Calculated properties

| Formula | Symmetry | System | Functional | Remark | Result |
|---|---|---|---|---|---|
| ordered Mg0.8Zn0.2Se | #160 | at 300 K | r2SCAN+rVV10 | - | median mean free path Λ of thermal energy carriers 69 nm; median group velocity of heat-carrying phonons 2.3 km s⁻¹; κ-weighted median phonon relaxation time 31 ps |
| HoV6Sn6 | #191 | - | r2SCAN meta-GGA | - | volume-specific absorption cross-section σ_abs/V of a small sphere in H₂O (400–700 nm) 14 μm²/μm³; volume-specific absorption cross-section σ_abs/V of a small sphere in H₂O (700–1350 nm) 5.6 μm²/μm³ |
| BaGa2O4 | P6322 | (10-10) surface, ending in Ba2O2 over Ga2O3, from the bulk band edges | r2SCAN meta-GGA | - | surface ionisation energy 5.4 eV |
| La5Re2O12 | #12 | - | HSE06 hybrid DFT | - | largest sphere-integrated Re moment magnitude 0.82 Bohr magnetons; largest sphere-integrated O moment magnitude 0.11 Bohr magnetons |
| TmY2N3 | #164 | - | r2SCAN meta-GGA | - | energy offset between the first and second valence bands 0.00 eV |
| Ti2AuIn | #123 | - | r2SCAN meta-GGA | - | shear modulus of elasticity 55.5 GPa; tensile modulus 145 GPa; Poisson's ratio σ 0.31; crystallographic density Dx 9.45 g/cm³; B 127 GPa; AU 1.6 |
| CaMg5Au2 | #71 | - | r2SCAN meta-GGA | - | absorptive part of the interband relative permittivity at 0.5 eV 90; absorptive part of the interband relative permittivity at 0.75 eV 56; absorptive part of the interband relative permittivity at 1 eV 33; absorptive part of the interband relative permittivity at 1.25 eV 20; absorptive part of the interband relative permittivity at 1.5 eV 17; absorptive part of the interband relative permittivity at 2 eV 11 |
| CdSn2O2Br2 | #12 | 2D form, 3 layers | HSE06 hybrid DFT | - | theoretical minimum direct energy gap 2.913 eV |
| Pd5In | #155 | neutral B interstitial defect (B_i), 24-atom cell, Pd-rich | PET-OMAD-S (machine-learned potential) | - | formation energy E_f -0.1 eV |
| Nb3MoRu | #63 | - | HSE06 hybrid DFT | doubtful: it includes the strain energy of another functional's geometry | E_form -0.3 eV per atom |
| NaBeZnAs2 | #12 | - | r2SCAN shifted to the HSE06 gap | - | long-wavelength refractive index 3.25; high-frequency dielectric constant 10.6; refractive index at a wavelength of 589 nm 3.86; Δn(λ → ∞) 0.291; 589 nm birefringence 1.159; direct absorption edge (α = 1 μm⁻¹) 1.24 eV |
| Nb5N6 | P63/mcm | (10-10) surface, ending in Nb2N2 over Nb2N2 | r2SCAN meta-GGA | - | vacuum work function 3.5 eV |